[r²SCAN] scheelite-type sodium perrhenate: volume of the conventional unit cell = 330.7 Å³, number of atoms in the cell = 24
[MACE-MPA-0 (machine-learned potential)] hexagonal Pd2Ge (P-62m): cell volume = 139.3 Å³, number of atoms in the cell = 9
[LDA] anatase-type tin dioxide: unit cell volume = 166.5 Å³, number of atoms in the cell = 12
[PBE+D3(BJ)] NbHfS4 (P-3m1): volume of the conventional unit cell (6 atoms) = 119.1 Å³
[PET-OMat-S (machine-learned potential)] InAuSb2 (P4/mmm): unit cell volume = 103.1 Å³, number of formula units Z = 1
[r²SCAN] La2NiSi3 (Fmmm): cell volume (48 atoms) = 1014 Å³, volume per atom = 21.12 Å³
[r2SCAN+U] ScFe15CaGe7O32 (P1): unit-cell volume = 617.1 Å³, number of formula units Z = 1
[HSE06] Al8V7O28B (P1): cell volume V (Z = 1) = 502.9 Å³
[LDA] AuTi3 (P4/mmm): conventional cell volume (4 atoms) = 64.03 Å³
[PET-MAD-S 1.6+D3(BJ) (machine-learned potential)] MgBaPF (P4/nmm): unit cell volume = 174.1 Å³, number of atoms in the cell = 8, volume per atom = 21.76 Å³
[vdW-DF] TiZrS2Se2 (P-3m1): volume of the conventional unit cell = 149.4 Å³, number of atoms in the cell = 6, volume per atom = 24.91 Å³
[r²SCAN] Sn2Sc6SiTe3 (C2/m): cell volume V = 598.4 Å³, number of formula units Z = 2, volume per atom = 24.93 Å³
[r²SCAN] MgRa2 (I4/mmm): unit cell volume (6 atoms) = 332.5 Å³
[PBEsol] Na3KH4 (Pm-3m): unit cell volume = 129.3 Å³, number of formula units Z = 1
[r2SCAN+rVV10] Ag2BaO2 (I4_1/amd): cell volume V (20 atoms) = 362.2 Å³, volume per atom = 18.11 Å³
[r²SCAN] SiB3N4 (R-3m): conventional cell volume (hexagonal axes) = 483.4 Å³, number of formula units Z = 6, volume per atom = 10.07 Å³
[r²SCAN] VWZr2C4 (R-3m): unit cell volume (hexagonal axes) = 269.4 Å³, number of formula units Z = 3, volume per atom = 11.23 Å³
[EAM (force field)] CoAg (P-6m2): conventional cell volume = 28.56 Å³, number of atoms in the cell = 2, volume per atom = 14.28 Å³
[PBE] GePbCSn (Pmm2): unit cell volume (4 atoms) = 98.34 Å³, volume per atom = 24.58 Å³
[r²SCAN] Al2Ni3PdHf2 (P3m1): cell volume (Z = 1) = 118.6 Å³
[r²SCAN] Pd9CrSc2 (P4/mmm): cell volume = 184.9 Å³, number of atoms in the cell = 12
[r²SCAN] LaTeF (P63mc): unit cell volume (Z = 2) = 169.3 Å³, volume per atom = 28.22 Å³
[PET-OMAD-S (machine-learned potential)] Cd2AsCl (R3m): conventional cell volume (hexagonal axes, 12 atoms) = 348.2 Å³, volume per atom = 29.01 Å³
[r²SCAN] RuCo3La2As4 (P-4m2): unit cell volume = 170.0 Å³, number of formula units Z = 1
[r²SCAN] CdZn4S2Te3 (Cm): cell volume = 517.8 Å³, number of formula units Z = 2
[r2SCAN+D3] Ba(IO3)2·H2O (C2/c): unit cell volume = 704.2 Å³, number of formula units Z = 4
[r2SCANh] MgZnSi2As4 (I-4): cell volume V = 357.4 Å³, number of atoms in the cell = 16, volume per atom = 22.34 Å³
[r²SCAN] ZnBa2O2Br2 (C2/m): cell volume V (Z = 2) = 350.8 Å³
[rMS-RPBEl] SnZr3 (Pm-3m): unit cell volume = 88.93 Å³, number of formula units Z = 1, volume per atom = 22.23 Å³
[r2SCAN+rVV10] Sn2SiGe2 (Imm2): cell volume V = 530.0 Å³, number of formula units Z = 4, volume per atom = 26.50 Å³
[AM05] niobium monotelluride (NbTe) (P6_3/mmc): volume of the unit cell = 92.43 Å³, number of atoms in the cell = 4
[r²SCAN] Sb4SeTe5 (Imm2): unit cell volume = 618.0 Å³, number of atoms in the cell = 20